Task: estimate the LDA result for AsBi4P (Cm).
Answer: volume of the unit cell 351.3 Å³ and number of atoms in the cell 12

Q: What does HSE06 give for Sc3ZnS (Pm-3m)?
A: The unit-cell volume (5 atoms) is 108.5 Å³.

Q: What does r2SCAN give for Ag2GaTlO4 (P-3m1)?
A: The volume of the conventional unit cell (8 atoms) is 111.9 Å³.

Q: What does AM05 give for RuNiSi4 (R-3m)?
A: The unit-cell volume (hexagonal axes) is 248.5 Å³ and the number of atoms in the cell is 18.

Q: What does PET-OMAD-S (machine-learned potential) give for In5Al2As3Sb4 (R3m)?
A: The volume of the unit cell (hexagonal axes) is 1268 Å³ and the number of formula units Z is 3.

Task: estimate the r2SCAN result for Na3Os4O12 (R-3m).
Answer: volume of the unit cell (hexagonal axes, 57 atoms) 779.8 Å³

Task: estimate the PBE result for BaPtAl4Si2 (P4/mmm).
Answer: volume of the conventional unit cell (Z = 1) 155.8 Å³

Q: What does rev-vdW-DF2 give for Ge2NBr (Pmn21)?
A: The cell volume V is 154.5 Å³ and the number of formula units Z is 2.